Calculated properties

r2SCAN+rVV10 run on R32 Ni3Se2(10-11) on P-3m1 Sc2C(0001) finished: ideal work of separation (W_sep) = 2.99 J m-2, shortest film–substrate distance = 2.57 Å, junction contact potential = 0.39 eV